Simulation summary

[r2SCAN] YbIn2S4 (Cccm): mean Bader effective charge QB of Yb = 1.62 e, mean Bader effective charge QB of In = 1.32 e, mean Bader effective charge QB of S = -1.06 e